Computed values

Calculations on Fe2Pd7 [No. 69] (spins alternating (010) planes) with DFT-PBEsol yield a total magnetic moment per atom of 0.00 Bohr magnetons per atom.